At the DFT (r2SCAN) level, Sc3NiIr [Pmmn, orthorhombic] shows a wavelength (dip in reflectance) of 420 nm and a reflectance (dip in reflectance) of 44 %.